Q: What does r2SCAN+rVV10 shifted to the HSE06 gap give for C3H9Cl2CuNO2 (#14)?
A: The E_onset (direct absorption, α = 1/μm) is 3.67 eV, the theoretical absorption threshold measured from the band-gap energy is 0.26 eV, the E_onset (direct absorption, α = 10/μm) is 4.47 eV, the direct absorption coefficient at 589 nm is 0.00 per μm and the ideal solar cell efficiency η (thickness L = 0.5 μm, direct absorption) is 0.7 %.

Q: What does r2SCAN shifted to the HSE06 gap give for BaMg2Al2N4 (Cm)?
A: The E_onset (direct absorption, α = 1/μm) is 3.76 eV, the theoretical absorption threshold measured from the band-gap energy is 0.42 eV, the E_onset (direct absorption, α = 10/μm) is 4.71 eV, the direct absorption coefficient at 589 nm is 0.00 per μm and the ideal solar cell efficiency η (thickness L = 0.5 μm, direct absorption) is 0.6 %.